First-principles data

Task: estimate the r2SCAN result for V$_{5}$Mo$_{2}$ (#139).
Answer: unit cell volume (14 atoms) 194.8 Å³

Q: What does PBE give for VRh$_{2}$Zn (#225)?
A: The unit-cell volume (16 atoms) is 219.5 Å³ and the volume per atom is 13.72 Å³.

Task: estimate the PBEsol result for LaYSbO$_{2}$ (#107).
Answer: unit cell volume (10 atoms) 206.0 Å³

Task: estimate the HSE06 result for Mo$_{2}$Sn$_{3}$Pb (#42).
Answer: unit cell volume (24 atoms) 501.5 Å³ and volume per atom 20.90 Å³

Q: What does r2SCAN+rVV10 give for SnClF (#62)?
A: The unit cell volume is 264.6 Å³ and the number of atoms in the cell is 12.

Q: What does PBEsol give for MoRh$_{2}$Cu (#139)?
A: The unit-cell volume is 107.2 Å³ and the number of atoms in the cell is 8.

Q: What does SCAN+rVV10 give for BaMg$_{4}$Pb$_{2}$Si (#123)?
A: The unit cell volume is 212.3 Å³, the number of atoms in the cell is 8 and the volume per atom is 26.54 Å³.

Task: estimate the PBEsol result for beta-Lu$_{2}$Si$_{2}$O$_{7}$.
Answer: unit cell volume 275.1 Å³ and number of formula units Z 2

Q: What does PBEsol give for Pd$_{6}$CdPb (#225)?
A: The volume of the conventional unit cell is 510.7 Å³ and the number of formula units Z is 4.

Task: estimate the r2SCAN result for Ra$_{3}$Gd$_{2}$MoO$_{9}$ (#164).
Answer: volume of the unit cell (Z = 1) 245.6 Å³

Task: estimate the MACE-MPA-0 (machine-learned potential) result for Lu$_{3}$ScB$_{8}$ (#191).
Answer: cell volume V (12 atoms) 130.0 Å³ and volume per atom 10.84 Å³

Task: estimate the PBEsol result for Ga$_{2}$AlP$_{2}$As (#156).
Answer: cell volume 126.1 Å³ and number of atoms in the cell 6

Task: estimate the PET-OMat-S (machine-learned potential) result for TaSi$_{2}$C$_{3}$ (#156).
Answer: conventional cell volume (6 atoms) 70.45 Å³

Task: estimate the r2SCAN result for Zr$_{5}$Si$_{2}$P$_{2}$ (#64).
Answer: conventional cell volume 659.5 Å³ and number of formula units Z 4

Task: estimate the r2SCAN result for HfTiGe$_{2}$O$_{8}$ (#44).
Answer: unit cell volume 250.2 Å³ and number of formula units Z 2

Task: estimate the MACE-MPA-0 (machine-learned potential) result for matlockite-type TbOCl.
Answer: cell volume (6 atoms) 103.1 Å³

Task: estimate the PBE result for InPF6 (Fm-3m).
Answer: volume of the unit cell 721.9 Å³ and number of atoms in the cell 32

Task: estimate the Tersoff (force field) result for ordered Ge$_{0.25}$Si$_{0.75}$ (#5).
Answer: conventional cell volume 351.4 Å³ and number of atoms in the cell 16

Task: estimate the PBEsol result for Sr$_{6}$SnO$_{8}$ (#225).
Answer: unit-cell volume 1030 Å³ and number of atoms in the cell 60

Q: What does r2SCAN give for VMoZn$_{4}$ (#216)?
A: The cell volume V is 333.1 Å³ and the number of atoms in the cell is 24.

Q: What does PBEsol give for Li$_{2}$InO$_{2}$F (#164)?
A: The cell volume (Z = 1) is 61.10 Å³.

Task: estimate the PBE result for LaScO$_{3}$ (#156).
Answer: cell volume (15 atoms) 209.1 Å³

Task: estimate the EAM (force field) result for W2Mo3 (C2/m).
Answer: unit cell volume (10 atoms) 158.2 Å³

Q: What does r2SCAN give for Hf$_{10}$CoSb$_{5}$ (#97)?
A: The unit cell volume is 665.6 Å³ and the number of formula units Z is 2.

Q: What does PBEsol give for WPt$_{8}$ (#139)?
A: The unit cell volume (18 atoms) is 270.6 Å³.

Q: What does r2SCAN give for LaCuNiGe$_{2}$ (#129)?
A: The conventional cell volume is 175.2 Å³ and the number of atoms in the cell is 10.

Task: estimate the PBEsol result for BaPbSn2O6 (P4/mmm).
Answer: cell volume (Z = 1) 137.8 Å³

Q: What does r2SCAN give for Cu$_{4}$CdHgBr$_{8}$ (#38)?
A: The conventional cell volume is 765.1 Å³, the number of formula units Z is 2 and the volume per atom is 27.32 Å³.

Task: estimate the rev-vdW-DF2 result for Te3As4 (R-3m).
Answer: volume of the conventional unit cell (hexagonal axes, 42 atoms) 1096 Å³

Task: estimate the PET-OMat-S (machine-learned potential) result for CuAlNBr (R3m).
Answer: cell volume (hexagonal axes, Z = 3) 206.4 Å³ and volume per atom 17.20 Å³

Q: What does r2SCAN give for MgNi$_{4}$Be$_{3}$ (#123)?
A: The unit cell volume is 78.80 Å³, the number of formula units Z is 1 and the volume per atom is 9.850 Å³.

Task: estimate the PBEsol result for Ag2ZnSiSeS3 (P1).
Answer: volume of the conventional unit cell 167.3 Å³, number of formula units Z 1 and volume per atom 20.91 Å³